{"formula": "Ti7Mn8Sn5", "sg": "#119", "xc": "r2SCAN+DMFT at 600 K with a fixed double counting", "spectral weight on magnetic ions normalised to the total at the poorer edge of the DMFT energy gap, assigned 0 if there is no gap or a broad band sets it [%]": 0.00}